| Formula | Symmetry | Theory | Unit-cell volume [Å³] | Number of formula units Z |
|---|---|---|---|---|
| Pd₅BiSe | P4/mmm, no. 123 | r2SCAN | 122.2 | 1 |